Simulation summary

PBEsol, with HSE06's band energies run on CaCu2S2 (space group P-3m1) finished: momentum relaxation time of electrons = 42 fs, electron mobility from full matrix elements, along the best axis = 340 cm²/(V s), electrons' density-of-states mass on HSE06's bands = 0.23 mₑ, size of the Seebeck coefficient with 10¹⁸ electrons per cm³, by that model = 260 μV/K, weighted electron mobility, the mobility times the density-of-states mass to the power 3/2 = 34 cm²/(V s), electron mobility along c = 340 cm²/(V s)